r²SCAN+U+rVV10 run on rhombohedral BaMnIn2I6 (R3) finished: zz component of the Ba electric-field-gradient tensor in its principal axis system = 3.49 ×10²¹ V/m², electric field gradient asymmetry η at the barium nucleus = 0.00, magnitude of the Ba quadrupole coupling constant = 19.9 MHz, frequency of the uppermost Ba NQR line = 9.95 MHz, zz component of the Mn electric-field-gradient tensor in its principal axis system = 0.135 ×10²¹ V/m², electric field gradient asymmetry η at the manganese nucleus = 0.00
DFT-r2SCAN run on tetragonal Zr2TaPt (P4/mmm) finished: zz component of the Zr electric-field-gradient tensor in its principal axis system = 2.34 ×10²¹ V/m², electric field gradient asymmetry η at the zirconium nucleus = 0.00, magnitude of the Zr quadrupole coupling constant = 9.94 MHz, frequency of the uppermost Zr NQR line = 2.98 MHz, zz component of the Ta electric-field-gradient tensor in its principal axis system = 24.8 ×10²¹ V/m², electric field gradient asymmetry η at the tantalum nucleus = 0.00
DFT-r2SCAN run on orthorhombic Zr2AuC (Cmcm) finished: zz component of the C electric-field-gradient tensor in its principal axis system = 0.50 ×10²¹ V/m², electric field gradient asymmetry η at the carbon nucleus = 0.28
r²SCAN+rVV10 run on rhombohedral Ca2SeAt2 (R-3m) finished: zz component of the At electric-field-gradient tensor in its principal axis system = 14.1 ×10²¹ V/m², electric field gradient asymmetry η at the astatine nucleus = 0.00
r²SCAN+rVV10 run on orthorhombic Bi2ZrS5 (Cmcm) finished: zz component of the Bi electric-field-gradient tensor in its principal axis system = -19.6 ×10²¹ V/m², electric field gradient asymmetry η at the bismuth nucleus = 0.73, magnitude of the Bi quadrupole coupling constant = 200 MHz, frequency of the uppermost Bi NQR line = 31.8 MHz, zz component of the Zr electric-field-gradient tensor in its principal axis system = 7.41 ×10²¹ V/m², electric field gradient asymmetry η at the zirconium nucleus = 0.84
DFT-r2SCAN run on Ba2GaSn3 (Pmm2) finished: zz component of the Ga electric-field-gradient tensor in its principal axis system = -2.25 ×10²¹ V/m², electric field gradient asymmetry η at the gallium nucleus = 0.66, magnitude of the Ga quadrupole coupling constant = 9.31 MHz, frequency of the uppermost Ga NQR line = 4.98 MHz
r²SCAN+rVV10 run on orthorhombic LiTl2HgBr5 (Cmc21) finished: zz component of the Li electric-field-gradient tensor in its principal axis system = 0.067 ×10²¹ V/m², electric field gradient asymmetry η at the lithium nucleus = 0.39, magnitude of the Li quadrupole coupling constant = 0.064 MHz, frequency of the uppermost Li NQR line = 0.033 MHz
r²SCAN+U+rVV10 run on NaSn2VBr8 (P2/m) finished: zz component of the Na electric-field-gradient tensor in its principal axis system = 0.80 ×10²¹ V/m², electric field gradient asymmetry η at the sodium nucleus = 0.62, magnitude of the Na quadrupole coupling constant = 2.01 MHz, frequency of the uppermost Na NQR line = 1.07 MHz, zz component of the Sn electric-field-gradient tensor in its principal axis system = -3.98 ×10²¹ V/m², electric field gradient asymmetry η at the tin nucleus = 0.29
r²SCAN+U run on rhombohedral CaTiSn(PO4)3 (R3c) finished: zz component of the Ca electric-field-gradient tensor in its principal axis system = -4.67 ×10²¹ V/m², electric field gradient asymmetry η at the calcium nucleus = 0.00, magnitude of the Ca quadrupole coupling constant = 4.61 MHz, frequency of the uppermost Ca NQR line = 0.988 MHz, zz component of the Ti electric-field-gradient tensor in its principal axis system = -9.42 ×10²¹ V/m², electric field gradient asymmetry η at the titanium nucleus = 0.00
DFT-r2SCAN run on tetragonal Mn2RhPt9 (P4/mmm) finished: zz component of the Mn electric-field-gradient tensor in its principal axis system = 0.00 ×10²¹ V/m², zz component of the Rh electric-field-gradient tensor in its principal axis system = -2.19 ×10²¹ V/m², electric field gradient asymmetry η at the rhodium nucleus = 0.00
r²SCAN+rVV10 run on LiCeBiS4 (Imma) finished: zz component of the Bi electric-field-gradient tensor in its principal axis system = 6.42 ×10²¹ V/m², electric field gradient asymmetry η at the bismuth nucleus = 0.92, magnitude of the Bi quadrupole coupling constant = 65.6 MHz, frequency of the uppermost Bi NQR line = 10.1 MHz
DFT-r2SCAN run on orthorhombic ScPdAg (Cmcm) finished: zz component of the Sc electric-field-gradient tensor in its principal axis system = -1.43 ×10²¹ V/m², electric field gradient asymmetry η at the scandium nucleus = 0.51, magnitude of the Sc quadrupole coupling constant = 7.58 MHz, frequency of the uppermost Sc NQR line = 1.58 MHz, zz component of the Pd electric-field-gradient tensor in its principal axis system = -7.45 ×10²¹ V/m², electric field gradient asymmetry η at the palladium nucleus = 0.55
DFT-r2SCAN run on monoclinic MnIr2Ga8 (C2/m) finished: zz component of the Mn electric-field-gradient tensor in its principal axis system = 4.84 ×10²¹ V/m², electric field gradient asymmetry η at the manganese nucleus = 0.49, magnitude of the Mn quadrupole coupling constant = 38.6 MHz, frequency of the uppermost Mn NQR line = 11.1 MHz
DFT-r2SCAN run on scheelite CaWO4 finished: zz component of the Ca electric-field-gradient tensor in its principal axis system = -1.23 ×10²¹ V/m², electric field gradient asymmetry η at the calcium nucleus = 0.00, magnitude of the Ca quadrupole coupling constant = 1.22 MHz, frequency of the uppermost Ca NQR line = 0.261 MHz, zz component of the W electric-field-gradient tensor in its principal axis system = 15.7 ×10²¹ V/m², electric field gradient asymmetry η at the tungsten nucleus = 0.00
DFT-r2SCAN run on TiPd5Pt6 (Immm) finished: zz component of the Ti electric-field-gradient tensor in its principal axis system = -1.03 ×10²¹ V/m², electric field gradient asymmetry η at the titanium nucleus = 0.68, magnitude of the Ti quadrupole coupling constant = 6.17 MHz, frequency of the uppermost Ti NQR line = 1.26 MHz
DFT-r2SCAN run on rhombohedral SrIrZnSn (R3m) finished: zz component of the Sr electric-field-gradient tensor in its principal axis system = -7.58 ×10²¹ V/m², electric field gradient asymmetry η at the strontium nucleus = 0.00, magnitude of the Sr quadrupole coupling constant = 55.9 MHz, frequency of the uppermost Sr NQR line = 9.31 MHz, zz component of the Zn electric-field-gradient tensor in its principal axis system = 10.9 ×10²¹ V/m², electric field gradient asymmetry η at the zinc nucleus = 0.00
r²SCAN+rVV10 run on orthorhombic RbZnAlAs2 (Cmme) finished: zz component of the Rb electric-field-gradient tensor in its principal axis system = 0.43 ×10²¹ V/m², electric field gradient asymmetry η at the rubidium nucleus = 0.27, magnitude of the Rb quadrupole coupling constant = 1.39 MHz, frequency of the uppermost Rb NQR line = 0.701 MHz, zz component of the Zn electric-field-gradient tensor in its principal axis system = -18.1 ×10²¹ V/m², electric field gradient asymmetry η at the zinc nucleus = 0.05
r²SCAN+rVV10 run on orthorhombic Ca4PbBiF (Cmcm) finished: zz component of the Pb electric-field-gradient tensor in its principal axis system = -7.77 ×10²¹ V/m², electric field gradient asymmetry η at the lead nucleus = 0.78, zz component of the Bi electric-field-gradient tensor in its principal axis system = 4.26 ×10²¹ V/m², electric field gradient asymmetry η at the bismuth nucleus = 0.55, magnitude of the Bi quadrupole coupling constant = 43.4 MHz, frequency of the uppermost Bi NQR line = 7.06 MHz
r²SCAN+rVV10 run on orthorhombic LaI3 (Cmcm) finished: zz component of the La electric-field-gradient tensor in its principal axis system = -4.82 ×10²¹ V/m², electric field gradient asymmetry η at the lanthanum nucleus = 0.02, magnitude of the La quadrupole coupling constant = 24.0 MHz, frequency of the uppermost La NQR line = 5.14 MHz
DFT-r2SCAN run on orthorhombic Ru5Al6Ge (Immm) finished: zz component of the Ge electric-field-gradient tensor in its principal axis system = 7.50 ×10²¹ V/m², electric field gradient asymmetry η at the germanium nucleus = 0.16, magnitude of the Ge quadrupole coupling constant = 35.5 MHz, frequency of the uppermost Ge NQR line = 5.91 MHz
DFT-r2SCAN run on rhombohedral CaTiN2 (R-3m) finished: zz component of the Ca electric-field-gradient tensor in its principal axis system = -3.60 ×10²¹ V/m², electric field gradient asymmetry η at the calcium nucleus = 0.00, magnitude of the Ca quadrupole coupling constant = 3.55 MHz, frequency of the uppermost Ca NQR line = 0.760 MHz, zz component of the Ti electric-field-gradient tensor in its principal axis system = 0.57 ×10²¹ V/m², electric field gradient asymmetry η at the titanium nucleus = 0.00
DFT-r2SCAN run on monoclinic LaBiO3 (P21/c) finished: zz component of the La electric-field-gradient tensor in its principal axis system = -21.9 ×10²¹ V/m², electric field gradient asymmetry η at the lanthanum nucleus = 0.63, magnitude of the La quadrupole coupling constant = 109 MHz, frequency of the uppermost La NQR line = 22.4 MHz, zz component of the Bi electric-field-gradient tensor in its principal axis system = -46.7 ×10²¹ V/m², electric field gradient asymmetry η at the bismuth nucleus = 0.26
DFT-r2SCAN run on hexagonal Sc3NiCu2Zn3 (P-62m) finished: zz component of the Sc electric-field-gradient tensor in its principal axis system = 0.95 ×10²¹ V/m², electric field gradient asymmetry η at the scandium nucleus = 0.90, magnitude of the Sc quadrupole coupling constant = 5.06 MHz, frequency of the uppermost Sc NQR line = 0.990 MHz, zz component of the Ni electric-field-gradient tensor in its principal axis system = 0.44 ×10²¹ V/m², electric field gradient asymmetry η at the nickel nucleus = 0.00
DFT-r2SCAN run on CaGdCuSeS2 (Cmcm) finished: zz component of the Se electric-field-gradient tensor in its principal axis system = -7.65 ×10²¹ V/m², electric field gradient asymmetry η at the selenium nucleus = 0.41, zz component of the S electric-field-gradient tensor in its principal axis system = 4.11 ×10²¹ V/m², electric field gradient asymmetry η at the sulfur nucleus = 0.10, magnitude of the S quadrupole coupling constant = 6.90 MHz, frequency of the uppermost S NQR line = 3.46 MHz